Computed values

According to HSE06 with spin–orbit coupling, hole carriers in CdI2-type zirconium ditelluride has a maximum power factor divided by relaxation time at 300 K of 1.2 ×10¹⁰ W/(m K² s), a maximum power factor divided by relaxation time at 600 K of 3.8 ×10¹⁰ W/(m K² s) and a maximum power factor divided by relaxation time at 900 K of 5.4 ×10¹⁰ W/(m K² s).
At the HSE06 with spin–orbit coupling level, hole carriers in Mg2HfTiN4 in P2/m, No. 10 shows a maximum power factor divided by relaxation time at 300 K of 13 ×10¹⁰ W/(m K² s), a maximum power factor divided by relaxation time at 600 K of 42 ×10¹⁰ W/(m K² s) and a maximum power factor divided by relaxation time at 900 K of 73 ×10¹⁰ W/(m K² s).
At the HSE06 with spin–orbit coupling level, CB electrons in SrLa3MgAlO8 in Amm2, No. 38 shows a maximum power factor divided by relaxation time at 300 K of 3.1 ×10¹⁰ W/(m K² s), a maximum power factor divided by relaxation time at 600 K of 8.7 ×10¹⁰ W/(m K² s) and a maximum power factor divided by relaxation time at 900 K of 15 ×10¹⁰ W/(m K² s).
According to r2SCAN with spin–orbit coupling, CB electrons in YBi2O4F in P4/mmm, No. 123 has a maximum power factor divided by relaxation time at 300 K of 2.3 ×10¹⁰ W/(m K² s), a maximum power factor divided by relaxation time at 600 K of 6.3 ×10¹⁰ W/(m K² s) and a maximum power factor divided by relaxation time at 900 K of 11 ×10¹⁰ W/(m K² s).
According to r2SCAN with spin–orbit coupling, hole carriers in olivine-type LiScGeO4 has a maximum power factor divided by relaxation time at 300 K of 16 ×10¹⁰ W/(m K² s), a maximum power factor divided by relaxation time at 600 K of 29 ×10¹⁰ W/(m K² s) and a maximum power factor divided by relaxation time at 900 K of 34 ×10¹⁰ W/(m K² s).
According to HSE06 with spin–orbit coupling, CB electrons in SnW2O8 in P2/c, No. 13 has a maximum power factor divided by relaxation time at 300 K of 4.4 ×10¹⁰ W/(m K² s), a maximum power factor divided by relaxation time at 600 K of 12 ×10¹⁰ W/(m K² s) and a maximum power factor divided by relaxation time at 900 K of 19 ×10¹⁰ W/(m K² s).
According to r2SCAN with spin–orbit coupling, hole carriers in K2GeF6 (potassium hexafluorogermanate) in P-3m1, No. 164 (remark: The holes are so heavy that they may hop rather than move in bands, which the calculation assumes) has a maximum power factor divided by relaxation time at 300 K of 15 ×10¹⁰ W/(m K² s), a maximum power factor divided by relaxation time at 600 K of 15 ×10¹⁰ W/(m K² s) and a maximum power factor divided by relaxation time at 900 K of 14 ×10¹⁰ W/(m K² s).
According to r2SCAN with spin–orbit coupling, CB electrons in sodalite-type Cd4Al6O12S has a maximum power factor divided by relaxation time at 300 K of 2.6 ×10¹⁰ W/(m K² s), a maximum power factor divided by relaxation time at 600 K of 7.1 ×10¹⁰ W/(m K² s) and a maximum power factor divided by relaxation time at 900 K of 13 ×10¹⁰ W/(m K² s).
According to r2SCAN with spin–orbit coupling, hole carriers in kesterite Ag2ZnSiSe4 has a maximum power factor divided by relaxation time at 300 K of 29 ×10¹⁰ W/(m K² s), a maximum power factor divided by relaxation time at 600 K of 49 ×10¹⁰ W/(m K² s) and a maximum power factor divided by relaxation time at 900 K of 56 ×10¹⁰ W/(m K² s).
At the r2SCAN with spin–orbit coupling level, CB electrons in Rb3HSe2O8 (trirubidium hydrogen diselenate) in C2/c, No. 15 shows a maximum power factor divided by relaxation time at 300 K of 3.1 ×10¹⁰ W/(m K² s), a maximum power factor divided by relaxation time at 600 K of 8.3 ×10¹⁰ W/(m K² s) and a maximum power factor divided by relaxation time at 900 K of 14 ×10¹⁰ W/(m K² s).
At the r2SCAN with spin–orbit coupling level, electrons in Cu2BeSnS4 in I-42m (remark: The undoped crystal's own electrons and holes change the coefficient by 10 μV/K or more up to 10¹⁸ per cm³ at 600 K and up to 10¹⁹ at 900 K, and the second set's often at heavier doping and lower temperature too. Those values hang on the gap, and on giving electrons and holes the same relaxation time. r2SCAN usually makes a gap too narrow. HSE06 gives these bands a gap of 1.16 eV) shows a maximum S²σ/τ at 300 K for abs(S) ≥ 100 μV/K of 6.3 ×10¹⁰ W/(m K² s).
According to HSE06 with spin–orbit coupling, CB electrons in kesterite Cu2ZnGeTe4 has a maximum S²σ/τ at 300 K for abs(S) ≥ 100 μV/K of 4.1 ×10¹⁰ W/(m K² s), a maximum S²σ/τ at 600 K for abs(S) ≥ 100 μV/K of 12 ×10¹⁰ W/(m K² s) and a maximum S²σ/τ at 900 K for abs(S) ≥ 100 μV/K of 25 ×10¹⁰ W/(m K² s).
At the r2SCAN with spin–orbit coupling level, electrons in Suzuki-type Li6MgBr8 in Fm-3m shows a maximum power factor divided by relaxation time at 300 K of 2.4 ×10¹⁰ W/(m K² s), a maximum power factor divided by relaxation time at 600 K of 6.7 ×10¹⁰ W/(m K² s) and a maximum power factor divided by relaxation time at 900 K of 12 ×10¹⁰ W/(m K² s).
At the r2SCAN with spin–orbit coupling level, CB electrons in CuAuAl2O4 in P-6m2, No. 187 (remark: The undoped crystal's own electrons and holes change the coefficient by 10 μV/K or more up to 10¹⁸ per cm³ at 900 K, and the second set's often at heavier doping and lower temperature too. Those values hang on the gap, and on giving electrons and holes the same relaxation time. r2SCAN usually makes a gap too narrow. HSE06 gives these bands a gap of 2.11 eV) shows a maximum power factor divided by relaxation time at 300 K of 4.7 ×10¹⁰ W/(m K² s), a maximum power factor divided by relaxation time at 600 K of 12 ×10¹⁰ W/(m K² s) and a maximum power factor divided by relaxation time at 900 K of 18 ×10¹⁰ W/(m K² s).
At the r2SCAN with spin–orbit coupling level, hole carriers in RbH2PO4·H2O in P2_1/c, No. 14 (remark: The holes are so heavy that they may hop rather than move in bands, which the calculation assumes) shows a maximum power factor divided by relaxation time at 300 K of 2.1 ×10¹⁰ W/(m K² s), a maximum power factor divided by relaxation time at 600 K of 2.3 ×10¹⁰ W/(m K² s) and a maximum power factor divided by relaxation time at 900 K of 2.7 ×10¹⁰ W/(m K² s).
According to r2SCAN with spin–orbit coupling, holes in GaAlP2 in I-42d has a maximum power factor divided by relaxation time at 300 K of 18 ×10¹⁰ W/(m K² s), a maximum power factor divided by relaxation time at 600 K of 49 ×10¹⁰ W/(m K² s) and a maximum power factor divided by relaxation time at 900 K of 88 ×10¹⁰ W/(m K² s).
According to r2SCAN with spin–orbit coupling, hole carriers in GeTe2 (germanium ditelluride) in I-42d, No. 122 (remark: The undoped crystal's own electrons and holes change the coefficient by 10 μV/K or more up to 10¹⁹ per cm³ at 600 K and up to 10²⁰ at 900 K, and the second set's often at heavier doping and lower temperature too. Those values, of which some even have their sign reversed, hang on the gap, and on giving electrons and holes the same relaxation time. r2SCAN usually makes a gap too narrow. HSE06 gives these bands a gap of 0.61 eV) has a maximum power factor divided by relaxation time at 300 K of 7.5 ×10¹⁰ W/(m K² s), a maximum power factor divided by relaxation time at 600 K of 25 ×10¹⁰ W/(m K² s) and a maximum power factor divided by relaxation time at 900 K of 40 ×10¹⁰ W/(m K² s).
According to r2SCAN with spin–orbit coupling, hole carriers in ThOs4As12 in Im-3, No. 204 (remark: The undoped crystal's own electrons and holes change the coefficient by 10 μV/K or more up to 10¹⁸ per cm³ at 600 K and up to 10¹⁹ at 900 K, and the second set's often at heavier doping and lower temperature too. Those values hang on the gap, and on giving electrons and holes the same relaxation time. r2SCAN usually makes a gap too narrow. HSE06 gives these bands a gap of 0.65 eV) has a maximum power factor divided by relaxation time at 300 K of 3.0 ×10¹⁰ W/(m K² s), a maximum power factor divided by relaxation time at 600 K of 9.6 ×10¹⁰ W/(m K² s) and a maximum power factor divided by relaxation time at 900 K of 17 ×10¹⁰ W/(m K² s).
At the HSE06 with spin–orbit coupling level, hole carriers in YAgSe2 in P-42_1m, No. 113 shows a maximum S²σ/τ at 300 K for abs(S) ≥ 100 μV/K of 2.9 ×10¹⁰ W/(m K² s) and a maximum S²σ/τ at 600 K for abs(S) ≥ 100 μV/K of 8.0 ×10¹⁰ W/(m K² s).
At the r2SCAN with spin–orbit coupling level, holes in Ca6Se5S in C2/m shows a maximum power factor divided by relaxation time at 300 K of 5.8 ×10¹⁰ W/(m K² s), a maximum power factor divided by relaxation time at 600 K of 16 ×10¹⁰ W/(m K² s) and a maximum power factor divided by relaxation time at 900 K of 30 ×10¹⁰ W/(m K² s).
At the HSE06 with spin–orbit coupling level, hole carriers in ordered Cd0.75Zn0.25Te in P-43m, No. 215 shows a maximum power factor divided by relaxation time at 300 K of 5.9 ×10¹⁰ W/(m K² s), a maximum power factor divided by relaxation time at 600 K of 17 ×10¹⁰ W/(m K² s) and a maximum power factor divided by relaxation time at 900 K of 31 ×10¹⁰ W/(m K² s).
According to HSE06 with spin–orbit coupling, hole carriers in CsCl-type HfOs has a maximum power factor divided by relaxation time at 300 K of 1.5 ×10¹⁰ W/(m K² s), a maximum power factor divided by relaxation time at 600 K of 5.4 ×10¹⁰ W/(m K² s) and a maximum power factor divided by relaxation time at 900 K of 12 ×10¹⁰ W/(m K² s).
According to HSE06 with spin–orbit coupling, CB electrons in CuHg2AlS4 in I-4, No. 82 has a maximum power factor divided by relaxation time at 300 K of 1.6 ×10¹⁰ W/(m K² s), a maximum power factor divided by relaxation time at 600 K of 4.4 ×10¹⁰ W/(m K² s) and a maximum power factor divided by relaxation time at 900 K of 7.8 ×10¹⁰ W/(m K² s).
At the HSE06 with spin–orbit coupling level, hole carriers in Ag2Al2GeO6 in C2/m, No. 12 shows a maximum power factor divided by relaxation time at 300 K of 12 ×10¹⁰ W/(m K² s), a maximum power factor divided by relaxation time at 600 K of 24 ×10¹⁰ W/(m K² s) and a maximum power factor divided by relaxation time at 900 K of 34 ×10¹⁰ W/(m K² s).